Calculated properties

AgO2Sr (space group Cmmm)
functional: r2SCAN
lattice constant a: 7.225 Å
lattice constant b: 9.988 Å
lattice constant c: 3.392 Å
density: 6.172 g/cm³
mean distance to the nearest neighbour: 2.211 Å

BaBiCsO7U (space group Imma), temperature: 900, bands: hse06, carriers: electrons, doping: 19
functional: AMSET without the carriers' screening of phonons (r²SCAN's bands fitted to HSE06's, with spin-orbit coupling)
mobility of electrons at 900 K by AMSET: 1 cm²/(V s)
mobility of electrons at 900 K by AMSET along the second-best axis: 0.0 cm²/(V s)
share of polar phonons in the pure crystal's scattering of electrons at 900 K: 95 %
rate at which polar phonons scatter electrons in the pure crystal at 900 K: 1261.9 per ps
mobility with 10¹⁹ electrons per cm³ at 900 K by AMSET: 1 cm²/(V s)
conductivity with 10¹⁹ electrons per cm³ at 900 K by AMSET: 1 S/cm

F5MoNO2 (space group P1)
functional: r²SCANh
net magnetic moment: 0.00 μB per atom

magnesium fluosilicate (space group R-3)
functional: r2SCAN
energy above hull: 0.0 meV/atom
cohesive energy: 5.07 eV/atom
density: 3.08 g/cm³

AgPuCl6 (space group R-3)
functional: HSE06
computed band gap: 1.00 eV

α-NbO2 (space group I41/a), interstitial H, in the growth that favours it most
functional: r²SCAN with HSE06 band edges
remark: further charges may be stable; The perfect crystal gains by a distortion that a defect or a carrier set off in another calculation, so it is probably unstable at 0 K, and these numbers are for the undistorted form
formation energy with Fermi level in mid gap: 1.30 eV

AgF6NaPt (space group P312)
functional: PBEsol
remark: doubtful
hole mass (harmonic mean over directions): 7.579 m_e

beta-trisilicon tetranitride, S-on-N substitution (S_{N}), 2c site (1/3, 2/3, 0.25), most favorable growth conditions for the defect
functional: r²SCAN with HSE06 band edges
formation energy with Fermi level in mid gap: 3.10 eV

CdCs2CuInS4 (space group Cc)
functional: r2SCAN
shear modulus: 14 GPa
Young's modulus: 35 GPa

Ta11W5 (space group Pm)
functional: r²SCAN+rVV10
volume: 17.1 Å³ per atom

ScCu4In (space group F-43m)
functional: r2SCAN
vibrational free energy (50 K): 29 meV/atom
vibrational free energy (100 K): 26 meV/atom
vibrational free energy (200 K): 7 meV/atom
vibrational free energy (298 K): -23 meV/atom
vibrational free energy (600 K): -157 meV/atom
vibrational free energy (1000 K): -395 meV/atom

CoCuNi2Pd4 (space group P4mm), +1% (001) biaxial strain
functional: HSE06
remark: doubtful: it relaxed to a cell whose proportions differ from the given one's by over 8%
density of states within about 0.2 eV of the Fermi level: 0.438 states/eV per atom
spin polarisation near the Fermi level: -57.77 %
largest spin moment on one atom: 2.306 μB
energy relative to the unstrained cell: 2.113 meV/atom
mean in-plane stress, positive in tension: 0.672 GPa